Calculated properties

According to optB86b-vdW, HfZnIn2 [P4/mmm, no. 123] (remark: doubtful) has an average vF of 6.844 10⁵ m/s.